Formula & Space group & Method & Remark & Result \\
\hline
cubic Rb$_{2}$Te & - & DFT-r2SCAN & - & volume of the unit cell 625.6 Å³; number of atoms in the cell 12 \\
rhombohedral KNi$_{2}$IO$_{6}$ & R3, no. 146 & DFT-PBEsol & not the ground state; doubtful: the run may have ended in a false, metastable or unconverged electronic or spin state & volume of the unit cell (hexagonal axes) 356.7 Å³; number of atoms in the cell 30 \\
monoclinic Na$_{2}$(OH)F & P2$_{1}$/m, no. 11 & r2SCAN+rVV10 & - & unit cell volume (10 atoms) 108.3 Å³ \\
orthorhombic YCu$_{3}$Ge$_{2}$ & Cmcm, no. 63 & DFT-r2SCAN & - & cell volume 1140 Å³; number of atoms in the cell 72; volume per atom 15.83 Å³ \\
Ta2Nb3CN4 & I4/mmm & DFT-PBEsol & - & unit-cell volume (20 atoms) 212.6 Å³; volume per atom 10.63 Å³ \\
KIn2 & Imma & DFT-r2SCAN & - & unit cell volume (Z = 4) 383.2 Å³; volume per atom 31.93 Å³ \\
monoclinic La$_{4}$Ru$_{4}$AlGa & C2, no. 5 & DFT-PBEsol & - & volume of the unit cell (20 atoms) 424.0 Å³ \\
monoclinic InGa$_{2}$BAsP$_{3}$ & Cm, no. 8 & MS1 & - & conventional cell volume (16 atoms) 317.5 Å³ \\
monoclinic SnZnS$_{2}$ & Cm, no. 8 & r2SCAN+D3(BJ) & - & unit cell volume (8 atoms) 176.9 Å³; volume per atom 22.11 Å³ \\
LaHf2TaO8 & I-4 & DFT-r2SCAN & - & unit cell volume 294.5 Å³; number of formula units Z 2 \\
orthorhombic BaHfF$_{6}$ & Cmme, no. 67 & DFT-r2SCAN & - & conventional cell volume 475.2 Å³; number of atoms in the cell 32 \\
TiNbO4 & P-421m & DFT-PBE & - & cell volume V (Z = 2) 136.8 Å³; volume per atom 11.40 Å³ \\
monoclinic Cd$_{2}$Sn$_{2}$HgTe$_{5}$ & Cm, no. 8 & PET-OMAD-S (machine-learned potential) & - & unit cell volume 566.6 Å³; number of atoms in the cell 20 \\
Sn2SeTe & C2/m & DFT-PBEsol & - & volume of the unit cell 454.6 Å³; number of formula units Z 4 \\
trigonal Au$_{2}$TiF$_{6}$ & P-31m, no. 162 & PET-MAD-S 1.6+D3(BJ) (machine-learned potential) & - & volume of the unit cell (9 atoms) 120.3 Å³ \\
tetragonal SrCaCo$_{4}$N$_{4}$ & I422, no. 97 & vdW-DF3-opt2 & - & cell volume V (20 atoms) 286.3 Å³ \\
KLiNb2O6 & R3 & DFT-HSE06 & doubtful & volume of the unit cell (hexagonal axes, 30 atoms) 378.7 Å³; volume per atom 12.62 Å³ \\
cubic Nd$_{2}$Zr$_{2}$O$_{7}$ & Fd-3m, no. 227 & rVV10 & - & unit-cell volume (88 atoms) 1261 Å³ \\
cubic perovskite PbMoO$_{3}$ & Pm-3m, no. 221 & r2SCAN+rVV10 & - & volume of the unit cell 63.90 Å³; number of atoms in the cell 5 \\
tetragonal YMgGa$_{3}$ & I-4m2, no. 119 & DFT-r2SCAN & - & volume of the conventional unit cell (10 atoms) 196.7 Å³ \\
orthorhombic CaAu$_{2}$Si & Cmcm, no. 63 & DFT-r2SCAN & - & cell volume (Z = 4) 309.1 Å³ \\
orthorhombic PtAuIn & Pmc2$_{1}$, no. 26 & DFT-r2SCAN & - & unit cell volume 251.0 Å³; number of atoms in the cell 12; volume per atom 20.92 Å³ \\
tetragonal YScAl$_{2}$O$_{6}$ & I-42m, no. 121 & MACE-MPA-0 (machine-learned potential) & - & conventional cell volume 199.0 Å³; number of formula units Z 2 \\
rhombohedral Mg$_{2}$GeSiO$_{6}$ & R3, no. 146 & SevenNet-0 (machine-learned potential) & - & volume of the conventional unit cell (hexagonal axes) 287.6 Å³; number of formula units Z 3 \\